Simulation summary

[DFT-r2SCAN] orthorhombic V-Fe compound V3Fe5 (#65): saturation magnetisation μ_0M_s = 0.83 T, spin polarization P at the Fermi energy = 13 %
[r2SCAN+rVV10] rhombohedral MgSc2S4 (magnesium scandium sulfide) (#166): formation energy = -1.84 eV atom⁻¹
[DFT-r2SCAN] Ce3NiSi3 (Imm2): Si 3p electron count per atom (filled states) = 2.8, centroid of the occupied Si 3p PDOS (E_F = 0) = -2.58 eV
[DFT-r2SCAN] CaLaCuSi3 (Fmmm): worst-axis resistivity scaling figure of merit ρ_0 × λ = 41.7 ×10⁻¹⁶ Ω m²